First-principles data

Within DFT (r2SCAN), Ca2Fe6P5 (I4/mmm) is found to have a G-modulus of 37.8 GPa, a modulus of elasticity of 95.2 GPa, a lateral contraction ratio ν of 0.26, a ρ_calc of 4.74 g/cm^3, a bulk modulus under hydrostatic loading of 60.3 GPa and an A^U of 0.91.
Within DFT (r2SCAN), the (110) surface of BaYNO (Pca21, no. 29) (film 10.9 angstroms in thickness) is found to have a calculated smallest direct gap of 1.352 eV.
ferrocolumbite (iron(II) niobate) was studied in r2SCAN+U, where its ρ_calc equals 5.39 g/cm^3.
Within DFT (r2SCAN), Ca2Cu4AlGe3 (P-4m2, no. 115) is found to have a hyperbolic bandwidth of 0.00 eV and an absorptive part ε2 of the interband dielectric function averaged from 800 to 2500 nm of 25.
Within r2SCAN shifted to the HSE06 gap, SrCa2IrO6 (P21/c, no. 14) is found to have a long-wavelength index of refraction of 2.28, a high-frequency dielectric constant of 5.19, a refractive index n (λ = 589 nm) of 2.63, a Δn(λ → ∞) of 0.119, a Δn(589 nm) of 0.319 and an energy at which direct absorption first reaches 1 per micrometre of 2.31 eV.
Within r2SCAN shifted to the HSE06 gap, CsPtAtO6 (P312, no. 149) is found to have a long-wavelength index of refraction of 2.27, a high-frequency dielectric constant of 5.14, a refractive index n (λ = 589 nm) of 2.95, a Δn(λ → ∞) of 0.484, a Δn(589 nm) of 1.300 and an energy at which direct absorption first reaches 1 per micrometre of 2.29 eV.
Within DFT (r2SCAN), Y3Cu2 (P4/mbm) is found to have a minimum Cu–Cu interatomic distance of 2.41 Å and a shortest Y–Cu distance of 2.83 Å.
Within TM, NaIn2I3 (Immm, no. 71) is found to have a harmonic average of the effective mass of holes over crystal directions of 0.496 m_e.
Si3C (Imm2, no. 44) was studied in Tersoff (force field), where its minimum optical phonon frequency ω_min at the Γ point (imaginary modes negative) equals 185.1 cm⁻¹.
Within r2SCAN+U, Ba4ZrV3O12 (C2, no. 5) is found to have a total magnetic moment per atom of 0.00 μ_B/atom.
HfTa2Fe3 (P4/mmm, no. 123) was studied in DFT (r2SCAN), where its N_5d(EF) of Hf in states/(eV·Hf atom) equals 0.49, its N_5d(EF) of Ta in states/(eV·Ta atom) equals 0.46 and its N_3d(EF) of Fe in states/(eV·Fe atom) equals 0.43.
The (101) surface of V7Ge (I4/mmm, no. 139) (outermost layer a half layer of Ge, subsurface V) was studied in DFT (r2SCAN), where its surface energy σ equals 2.47 J/m2.